Computed values

## MgAuSb (space group F4̄3m)
HSEsol results
cell volume V: 264.0 Å³
number of atoms in the cell: 12

## Gd₂CoAl₄Ge₂ (space group I4/mmm)
r2SCAN results
cell volume V: 333.5 Å³
number of formula units Z: 2
volume per atom: 18.53 Å³

## KH (space group Fm-3m)
r2SCAN results
unit cell volume (Z = 4): 179.3 Å³

## fct PtFe
r2SCAN results
remark: not the ground state
unit-cell volume: 27.89 Å³
number of formula units Z: 1

## Mg₂SSe (space group R3̄m)
PBEsol results
volume of the unit cell (hexagonal axes): 225.1 Å³
number of atoms in the cell: 12

## CuPt-ordered GaAlAs₂ (space group R3m)
PW91 results
conventional cell volume (hexagonal axes): 284.3 Å³
number of formula units Z: 3

## Cs (space group Fm-3m)
rev-vdW-DF2 results
volume of the unit cell: 430.2 Å³
number of atoms in the cell: 4

## Mg₃CdZn₂Te₆ (space group P3m1)
MACE-MPA-0+D3(BJ) (machine-learned potential) results
unit cell volume: 383.6 Å³
number of formula units Z: 1
volume per atom: 31.96 Å³

## CaZnSn (space group P6₃/mmc)
HSEsol results
conventional cell volume: 146.9 Å³
number of formula units Z: 2
volume per atom: 24.48 Å³

## α-PbO₂
r2SCAN results
cell volume V (12 atoms): 165.3 Å³

## WNi₅PtCu₅ (space group Cm)
SevenNet-l3i5 (machine-learned potential) results
unit cell volume: 290.7 Å³
number of atoms in the cell: 24

## HgCd₂Te₃ (space group Cc)
r2SCAN+rVV10 results
unit-cell volume: 831.4 Å³
number of atoms in the cell: 24
volume per atom: 34.64 Å³

## SrPt₂ (space group Fd3̄m)
r2SCAN results
volume of the conventional unit cell: 479.7 Å³
number of formula units Z: 8

## BSe (space group Fmm2)
r2SCAN+rVV10 results
unit cell volume: 263.7 Å³
number of atoms in the cell: 16

## La4PAsSb2 (space group P2/m)
PBEsol results
cell volume: 243.5 Å³
number of formula units Z: 1

## marcasite-type MnSb2 (space group Pnnm)
r2SCAN+rVV10 results
unit cell volume: 142.0 Å³
number of formula units Z: 2
volume per atom: 23.67 Å³

## MgHg3Se4 (space group Pc)
PBEsol results
conventional cell volume (16 atoms): 452.7 Å³
volume per atom: 28.29 Å³

## Ca₂Ir₄Ge₃As (space group P4̄m2)
r2SCAN results
conventional cell volume: 180.2 Å³
number of atoms in the cell: 10
volume per atom: 18.02 Å³

## HgIn4Bi4Te (space group R3m)
r2SCAN results
conventional cell volume (hexagonal axes): 1144 Å³
number of formula units Z: 3

## InGa₂As₂P (space group Cm)
PBEsol results
volume of the unit cell (12 atoms): 282.9 Å³
volume per atom: 23.58 Å³

## GeS (space group P2₁3)
PBEsol results
unit cell volume (Z = 4): 152.3 Å³

## wurtzite GaP
MS2 results
volume of the unit cell (Z = 2): 82.88 Å³
volume per atom: 20.72 Å³

## Sr₄InO₅ (space group I4)
r2SCAN results
volume of the conventional unit cell: 336.0 Å³
number of formula units Z: 2

## Mg₅Ag (space group P6̄2m)
r2SCAN results
conventional cell volume: 123.7 Å³
number of atoms in the cell: 6